- Ag₃As₂Ca₃P [P-6, no. 174]: PET-MAD-S 1.6 (machine-learned potential) unit cell volume 187.6 Å³, number of atoms in the cell 9
- BiHgOBr [P4/nmm]: r²SCAN+rVV10 unit cell volume (8 atoms) 184.5 Å³, volume per atom 23.06 Å³